formula, space group, functional, plasma frequency [eV], rms Fermi velocity [×10⁵ m/s], resistivity times mean free path [×10⁻¹⁶ Ω m²], lowest plasma frequency [eV], highest plasma frequency [eV], resistivity times mean free path along best axis [×10⁻¹⁶ Ω m²]
intermetallic Hf5Mn4In, "P4/mmm, No. 123", r2SCAN, 3.18, 3.27, 17.2, 0.73, 3.86, 11.8
intermetallic SrMg3, "R-3m, No. 166", r2SCAN, 4.30, 5.76, 17.0, 4.15, 4.58, 14.8
intermetallic La2AgAu3Zn4, "P-4m2, No. 115", r2SCAN, 4.60, 5.07, 12.6, 3.19, 5.16, 9.92
Ba2Pt4SnSb3, P-4m2, r2SCAN, 4.19, 5.75, 17.1, 2.57, 4.80, 13.4